Simulation summary

K2ScUSe4 (P2/m); r²SCAN+rVV10; electrons per atom (filled shells, K 3p) 6.0; band centre from the Fermi level (filled shells, K 3p) -15.30 eV; electrons per atom (filled shells, Sc 3d) 1.6; electrons per atom (filled shells, U 6d) 2.1; electrons per atom (filled shells, U 5f) 3.1; band centre from the Fermi level (filled shells, U 5f) -0.80 eV
As4 Ba2 In2 Sr1 (C2/m, #12), p-type transport; r²SCAN + spin-orbit coupling (remark: The undoped crystal's own electrons and holes change the coefficient by 10 μV/K or more up to 10¹⁸ per cm³ at 600 K and up to 10¹⁹ at 900 K, and the second set's often at heavier doping and lower temperature too. Those values, of which some even have their sign reversed, hang on the gap, and on giving electrons and holes the same relaxation time. r2SCAN usually makes a gap too narrow. HSE06 gives these bands a gap of 0.73 eV); highest power factor over relaxation time (with a coefficient of at least 100 microvolt per K, 300 K) 6.9 ×10¹⁰ W/(m K² s)